{"compound": "CuC4N3", "space_group": "Ima2", "method": "DFT (r2SCAN)", "unit cell volume (32 atoms) [Å³]": 455.0}